{"compound": "Lu2TiTa2Si4", "space_group": "P41212", "method": "r²SCAN", "mean energy of a set of vacancies [eV]": 2.84}